Calculated properties

TiWTaC$_3$ (space group Imm2)
functional: SevenNet-l3i5 (machine-learned potential)
conventional cell volume: 128.3 Å³
number of formula units Z: 2
volume per atom: 10.69 Å³

IrAl$_7$ (space group Pmmm)
functional: hybrid DFT (HSE06)
conventional cell volume: 122.0 Å³
number of atoms in the cell: 8